When YPd2Pt (Cmcm) is calculated with r2SCAN, the total magnetic moment is 0.00 μB per formula unit.
We ran r²SCAN+rVV10 on CsVCl3 (P63/mmc) and found that its net magnetic moment per formula unit is 0.00 μB.
When LiMgB4 (P6/mmm) is calculated with r2SCAN, the total magnetic moment per formula unit is 0.00 μB.
We ran PBEsol on Ca4ZrIr (P4/nmm) and found that its total magnetic moment is 0.00 μB per formula unit.
When Sr8Fe8O23 (I4/mmm) is calculated with r2SCAN (remark: the magnetic order is undecided), the magnetic moment is 15.97 μB per formula unit.
When Cu2FeF6 (P2_1/c) is calculated with HSE06, the magnetic moment is 0.00 μB/formula unit.
We ran HSEsol on TlGaSe2 (I4/mcm) and found that its total spin moment is 0.00 μB per formula unit.
We ran r2SCAN on AgInSe2 (R-3m) and found that its total spin moment per formula unit is 0.00 μB.
We ran r²SCAN+rVV10 on RbKCl2F2 (I4mm) and found that its net magnetic moment is 0.00 μB per formula unit.
We ran r2SCAN on TlPuTeO6 (C2/m) and found that its magnetic moment is 0.00 μB/formula unit.
When ZrAu2Al2 (P-3m1) is calculated with r2SCAN, the net moment is 0.00 μB/formula unit.
We ran r²SCAN+rVV10 on Zr2SiSb3 (P4/nmm) and found that its magnetic moment is 0.00 μB per formula unit.
When La7BiNi8O16(O2)8 (P1) is calculated with r²SCAN+U, the magnetic moment per formula unit is 0.00 μB.
When Co2O (Pnnm) is calculated with r²SCAN+SOC (remark: another spin order may be lower), the net magnetic moment per formula unit is 4.11 μB.
When RuNbO4 (P-421m) is calculated with r2SCAN, the magnetic moment per formula unit is 0.00 μB.
When TiCuGe2 (I4/mmm) is calculated with r2SCAN, the net magnetic moment per formula unit is 0.00 μB.